Q: What does r2SCAN+rVV10 give for Tl5CrSe4 (C2/m)?
A: The conventional cell volume is 554.4 Å³ and the number of formula units Z is 2.

Task: estimate the PET-OMAD-S+D3(BJ) (machine-learned potential) result for AuCuIn2Te4 (I-42m).
Answer: unit cell volume 481.4 Å³ and number of formula units Z 2

Q: What does GAM give for MoRu4Ge3 (I4/mmm)?
A: The cell volume V (Z = 2) is 223.7 Å³.

Task: estimate the r2SCAN result for U3N5 (C2/c).
Answer: volume of the unit cell (Z = 16) 1827 Å³

Task: estimate the r2SCAN+SOC result for Ca2InCuP2 (P-6m2).
Answer: volume of the unit cell (Z = 1) 129.5 Å³ and volume per atom 21.59 Å³

Q: What does PBEsol give for cubic InP (F-43m)?
A: The unit cell volume is 206.3 Å³ and the number of atoms in the cell is 8.

Task: estimate the r2SCAN result for LuAlTeO6 (P312).
Answer: unit-cell volume (Z = 1) 103.6 Å³

Task: estimate the PBEsol result for Pb4SnSe2Te3 (R-3m).
Answer: unit cell volume (hexagonal axes, 30 atoms) 926.2 Å³